First-principles data

## Y6MgSe8 (space group Fm-3m)
r2SCAN+rVV10 results
D(EF): 0.23 per eV per atom

## ZrPt2 (space group #62)
r²SCAN results
D(EF): 0.30 per eV per atom

## Mg2Co3 (space group #12)
r²SCAN results
D(EF): 0.66 per eV per atom

## Sr4Pt2Bi5 (space group #10)
r2SCAN+rVV10 results
D(EF): 0.39 per eV per atom

## LuCuSi (space group #194)
r²SCAN results
D(EF): 0.34 per eV per atom

## TlMnVSe3 (space group Cmcm)
r²SCAN results
D(EF): 0.22 per eV per atom

## CaMgAg2 (space group #123)
r²SCAN results
D(EF): 0.40 per eV per atom

## TiPd6Tl (space group P4/mmm)
r²SCAN results
D(EF): 0.31 per eV per atom

## Pd3Au (space group #44)
r²SCAN results
D(EF): 1.06 per eV per atom

## Ba2AgSn3 (space group #69)
r²SCAN results
D(EF): 0.23 per eV per atom

## V2Mo5 (space group C2/m)
r²SCAN results
D(EF): 0.52 per eV per atom

## PdIn6Sb2 (space group #189)
r2SCAN+rVV10 results
D(EF): 0.36 per eV per atom

## TiTaW14 (space group #65)
r²SCAN results
D(EF): 0.34 per eV per atom

## Ca2Co12Si7 (space group P-6)
r²SCAN results
D(EF): 0.39 per eV per atom

## Ta5Sb (space group Cmmm)
r²SCAN results
D(EF): 0.67 per eV per atom

## Ti2Al4C5 (space group #166)
r²SCAN results
D(EF): 0.18 per eV per atom

## HfZr2Rh (space group #123)
r²SCAN results
D(EF): 1.03 per eV per atom

## SrCuZnSi2 (space group #119)
r²SCAN results
D(EF): 0.24 per eV per atom

## Re6P13 (space group #148)
r²SCAN results
D(EF): 0.38 per eV per atom

## Rb7N12Se (space group R-3)
r²SCAN results
D(EF): 0.38 per eV per atom

## TiIr2Pd (space group #123)
r²SCAN results
D(EF): 0.49 per eV per atom

## Au2PuBr6 (space group C2/c)
r2SCAN+rVV10 results
D(EF): 0.54 per eV per atom

## MgNb3Se6 (space group P6322)
r²SCAN results
D(EF): 0.37 per eV per atom

## GaHfS (space group P4/nmm)
r²SCAN results
D(EF): 0.36 per eV per atom

## Ag4InP10 (space group R3m)
r²SCAN results
D(EF): 0.35 per eV per atom

## Ba2ZnBiAs (space group #36)
r2SCAN+rVV10 results
D(EF): 0.010 per eV per atom

## HgIn3F3 (space group #11)
r2SCAN+rVV10 results
D(EF): 0.27 per eV per atom

## V4Mo3Mn (space group P4/mmm)
r²SCAN results
D(EF): 0.59 per eV per atom

## LaPt2GeSi (space group #129)
r²SCAN results
D(EF): 0.51 per eV per atom

## ScMn2Ni9 (space group P4/mmm)
r²SCAN results
D(EF): 0.56 per eV per atom

## HfTi3Sn2C2 (space group #156)
r²SCAN results
D(EF): 0.44 per eV per atom

## RhIr6Pt (space group #123)
r²SCAN results
D(EF): 1.09 per eV per atom